GdO(NO$_3$) (gadolinium oxynitrate) [Aem2] by r2SCAN+rVV10 -> mean local plus induced spin moment per Gd atom 7 μ_B